Calculated properties

Ag<sub>32</sub>N [Pm-3m], spin polarization neglected by r2SCAN → volume per atom 17.1 Å3/atom
TaLu<sub>3</sub>O<sub>7</sub> [C222<sub>1</sub>] by r2SCAN → lattice thermal conductivity along the most conductive direction at 300 K (BTE, r2SCAN) 2.65 W/mK
GaSeS [P1] by r²SCAN+rVV10 and r²SCAN (remark: signs depend on the cell's orientation) → piezoelectric polarisation per unit strain, e<sub>11</sub> 0.12 C m⁻², piezoelectric polarisation per unit strain, e<sub>12</sub> -0.07 C m⁻², piezoelectric polarisation per unit strain, e<sub>13</sub> 0.07 C m⁻², piezoelectric polarisation per unit strain, e<sub>14</sub> -0.06 C m⁻², piezoelectric polarisation per unit strain, e<sub>15</sub> 0.08 C m⁻², piezoelectric polarisation per unit strain, e<sub>16</sub> -0.19 C m⁻²
Cu<sub>2</sub>RhMg [P4/mmm] by r2SCAN → imaginary part of the interband dielectric function at 3 eV 11, imaginary part of the interband dielectric function at 5 eV 6.1
PdCu3Zn4 [I4/mmm] by r2SCAN → real dielectric function ε<sub>1</sub>(633 nm) -16, imaginary part of the dielectric function at 633 nm 3.4
BaNbO<sub>16</sub>I<sub>5</sub> [Cc] by r2SCAN → Pugh ratio (K/G) 1.84, longitudinal elastic wave velocity (v<sub>l</sub>) 3.30 km/s, shear wave velocity 1.85 km/s, mean acoustic wave velocity 2.06 km/s, Debye temperature T<sub>D</sub> 245 K, minimum lattice thermal conductivity 0.62 W/mK
hexagonal La2O3 [P-3m1], Sr on La's site next to Sr on La's site by PBE0 → pair binding energy for Sr<sub>La</sub><sup>-</sup> + Sr<sub>La</sub><sup>-</sup> ⇌ (Sr<sub>La</sub>-Sr<sub>La</sub>)<sup>2-</sup> (positive means attraction) -0.09 eV
Bi<sub>2</sub>CaO<sub>6</sub> [P-31m], (11-20) face, 11.1 Å slab by PBEsol → theoretical energy gap 0.77 eV
Na<sub>2</sub>TeBr<sub>3</sub>Cl<sub>3</sub> [Cm] by HSE06 → theoretical energy gap 3.03 eV
Sn<sub>2</sub>HfSiO<sub>8</sub> [I-4m2], neutral vacancy on the Si sublattice (VSi), calculated in a cell of 48 atoms by r²SCAN-L → net spin magnetisation per cell 4 Bohr magnetons, maximum atom-resolved spin moment 0.629 Bohr magnetons
Cr<sub>2</sub>NiAg<sub>2</sub>S<sub>6</sub> [C2/m] by r2SCAN → total magnetic moment per atom 0.00 μ_B/atom
Cu2NiSiS4 [Fmm2], at 600 K by r2SCAN → 100 × F<sub>cubic</sub>/F<sub>harmonic</sub> at classical thermal displacements 29, percent 4-phonon contribution to τ⁻¹ of heat-carrying phonons 20, percent of lattice heat conduction due to interband phonon tunneling 6
V<sub>2</sub>HfBa<sub>3</sub>O<sub>9</sub> [C2] by r²SCAN+U → maximum phonon frequency 780 cm-1, highest LO phonon frequency at Γ 778 cm-1, average phonon wavenumber 309 cm-1, first-moment Debye temperature 594 K, max. phononic bandgap width 0 cm-1, zero-point energy (ZPE) 57.5 meV atom⁻¹
Fe<sub>2</sub>OF<sub>3</sub> [Amm2] by r²SCAN+U shifted to the HSE06 gap → theoretical absorption onset energy minus bandgap 1.89 eV, direct-transition absorption onset at α = 10 × 10⁴ cm⁻¹ 3.33 eV, direct contribution to the absorption coefficient at 589 nm 0.00 per μm, limiting efficiency of a 0.5-micrometre-thick solar cell based on the direct absorption spectrum 0.9 %
AuSrO<sub>2</sub> [C2/m] by r2SCAN → O a-axis RMS displacement at 298 K 0.091 Å, RMS atomic displacement (O, b axis, 298 K) 0.096 Å, root mean square atomic displacement (O, ∥ c, 298 K) 0.104 Å
InFe<sub>4</sub>BaO<sub>7</sub> [P2<sub>1</sub>] by r²SCAN+U → abs(C<sub>Q</sub>) for In 51.8 MHz, position of the highest-frequency peak in the indium NQR spectrum 8.56 MHz
Hg<sub>2</sub>Yb [P6/mmm] by r2SCAN → shear modulus 23.7 GPa, tensile modulus 61.9 GPa, Poisson's ratio 0.31, D<sub>calc</sub> 13.1 g/cm^3, bulk modulus of elasticity 49.4 GPa, universal anisotropy 1.0
RhRuHfSc [F-43m], (211) face by r2SCAN → γ<sub>surf</sub> 2.35 J/m2
4H-SiC [P63mc], Ga on Si's site next to interstitial O by HSE06 → pair binding energy for Ga<sub>Si</sub><sup>0</sup> + O<sub>i</sub><sup>+</sup> ⇌ (Ga<sub>Si</sub>-O<sub>i</sub>)<sup>+</sup> (positive means attraction) 1.28 eV, pair binding energy for Ga<sub>Si</sub><sup>-</sup> + O<sub>i</sub><sup>+</sup> ⇌ (Ga<sub>Si</sub>-O<sub>i</sub>)<sup>0</sup> (positive means attraction) 0.94 eV, pair binding energy for Ga<sub>Si</sub><sup>-</sup> + O<sub>i</sub><sup>0</sup> ⇌ (Ga<sub>Si</sub>-O<sub>i</sub>)<sup>-</sup> (positive means attraction) -0.25 eV, pair binding energy for Ga<sub>Si</sub><sup>-</sup> + O<sub>i</sub><sup>2-</sup> ⇌ (Ga<sub>Si</sub>-O<sub>i</sub>)<sup>3-</sup> (positive means attraction) -0.92 eV
AlGaRh<sub>2</sub>Mn<sub>2</sub>Ti<sub>2</sub> [P-4m2] by r2SCAN → principal EFG component V<sub>zz</sub> at the Mn site 0.131 ×10²¹ V/m², electric field gradient asymmetry η at the manganese nucleus 0.51, abs(C<sub>Q</sub>) for Mn 1.04 MHz, position of the highest-frequency peak in the manganese NQR spectrum 0.299 MHz, principal EFG component V<sub>zz</sub> at the Rh site -0.84 ×10²¹ V/m², electric field gradient asymmetry η at the rhodium nucleus 0.42
CuSnAsS4 [Imma] by r2SCAN → stiffness coefficient c<sub>44</sub> 44.0 GPa, stiffness coefficient c<sub>55</sub> 37.4 GPa, stiffness coefficient c<sub>66</sub> 26.4 GPa
C<sub>5</sub>H<sub>6</sub>Br<sub>2</sub>S<sub>5</sub> [P-1] by r²SCAN+rVV10 shifted to the HSE06 gap → long-wavelength refractive index 2.18, high-frequency dielectric constant 4.74, index of refraction n for 589 nm light 2.39, optical birefringence (λ → ∞) 0.772, double refraction for 589 nm light 1.013, direct-transition absorption onset at α = 1 × 10⁴ cm⁻¹ 2.70 eV
TiCrCuO<sub>4</sub> [P-1] by r²SCAN+U (remark: the magnetic order is undecided) → total magnetic moment per atom 0.00 μ_B/atom
GaMo4Se8 [F-43m] by r2SCAN (remark: has imaginary modes) → frequency of the most unstable phonon mode -127 cm-1
SnCuPtPd [F-43m] by r2SCAN → L* (CIELAB colour) 78, a* coordinate in CIELAB color space 0.00, b* 21, metric chroma C*<sub>ab</sub> 21
CaB<sub>2</sub>F<sub>8</sub> [C2/m] by HSE06 → theoretical minimum direct energy gap 10.97 eV, theoretical band-gap energy (incl. SOC) 10.93 eV
ULiKSe<sub>3</sub> [Cmcm] by r²SCAN+rVV10 → principal EFG component V<sub>zz</sub> at the K site -0.17 ×10²¹ V/m², electric field gradient asymmetry η at the potassium nucleus 0.70, abs(C<sub>Q</sub>) for K 0.250 MHz, position of the highest-frequency peak in the potassium NQR spectrum 0.135 MHz, principal EFG component V<sub>zz</sub> at the Li site -0.04 ×10²¹ V/m², electric field gradient asymmetry η at the lithium nucleus 0.72
B11 AgTi [P4/nmm] by PBEsol+DMFT at 600 K with a fixed double counting, paramagnetic → theoretical paramagnetic-phase band gap from dynamical mean-field theory 0.0 eV, correlation-induced mass enhancement calculated with DMFT 1.12, coefficient of the T-linear electronic heat capacity per formula unit in DMFT 1.9 mJ/(mol K²), instantaneous local moment (DFT+DMFT) 1.671 Bohr magnetons, long-time local moment from DMFT 0.04 Bohr magnetons
SnPd<sub>4</sub>Mg<sub>3</sub> [I4/mmm] by r2SCAN → σ<sub>abs</sub>/V for a small spherical nanoparticle in water at λ = 400–700 nm 34 μm²/μm³, σ<sub>abs</sub>/V for a small spherical nanoparticle in water at λ = 700–1350 nm 2.6 μm²/μm³
Pu2NBr3 [C2/m] by r²SCAN+rVV10 → m<sub>e</sub>*[010] 6.4 mₑ
Sn<sub>4</sub>Mg<sub>3</sub>ScBa<sub>2</sub> [P-4m2] by r2SCAN → partial DOS of Ba 5d states at E<sub>F</sub> per eV and Ba atom 0.32, partial DOS of Sc 3d states at E<sub>F</sub> per eV and Sc atom 0.81, partial DOS of Sn 5s states at E<sub>F</sub> per eV and Sn atom 0.031, partial DOS of Sn 5p states at E<sub>F</sub> per eV and Sn atom 0.19
V<sub>2</sub>BiLaO<sub>8</sub> [I-4m2] by r2SCAN → high-frequency dielectric constant 4.59, ionic contribution to the dielectric constant 39.8, refr. index 2.14, birefringence magnitude 0.268, optical reflectivity at photon energies below E<sub>g</sub> 0.132, high-frequency polarizability α<sub>∞</sub> 23.1 Å³ per formula unit